First-principles data

WMoCo₆ [P6̄m2, no. 187] | GGA-PBEsol (remark: other calculations of this phase find no net moment) | net moment: 1.16 μB/formula unit
TiOsGe [Ima2, no. 46] | r2SCAN meta-GGA | net moment: 0.00 μB/formula unit
Co3Ni2BeGe3 [P63/mcm] | r2SCAN meta-GGA (remark: the magnetic order is undecided) | net moment: 2.36 μB/formula unit
spinel LiTi₂O₄ | r2SCAN0 | net moment: 0.50 μB/formula unit
Sr₂Co(SeO₃)₂Cl₂ [P2₁/c, no. 14] | r2SCAN+U | net moment: 0.00 μB/formula unit
YWFe₆Co₅ [Imm2, no. 44] | r2SCAN meta-GGA | net moment: 23.38 μB/formula unit
Y₄Cu₃₃ [P3̄m1, no. 164] | r2SCAN meta-GGA | net moment: 0.00 μB/formula unit
Fe₂WO₆ [P4₂/mnm, no. 136] | r2SCAN+U+rVV10 | net moment: 0.00 μB/formula unit
GdZnAsO [P4/nmm] | HSE06 hybrid DFT (remark: other calculations of this phase find no net moment) | net moment: 7.0 μB/formula unit
Sr₂MnO₃ [Immm, no. 71] | DFT-LDA | net moment: 3.40 μB/formula unit
CoPt₄Cu₃ [I4/mmm, no. 139] | GGA-PBEsol | net moment: 0.00 μB/formula unit
HfTiFe₂Sb₂ [P4̄m2, no. 115] | r2SCAN meta-GGA (remark: the magnetic order is undecided) | net moment: 0.00 μB/formula unit
Mn₂Ag₅O₆ [P3̄1m, no. 162] | PBE+U (remark: another spin order may be lower) | net moment: 6.99 μB/formula unit
Li₈MnO₆ [R3̄, no. 148] | PBE+U (remark: other calculations of this phase find no net moment) | net moment: 3.0 μB/formula unit
Ca₃HfBi₅ [P6₃/mcm, no. 193] | r2SCAN+rVV10 | net moment: 0.00 μB/formula unit
Zr₃B₄Bi₂ [P3̄m1, no. 164] | r2SCAN+rVV10 | net moment: 0.00 μB/formula unit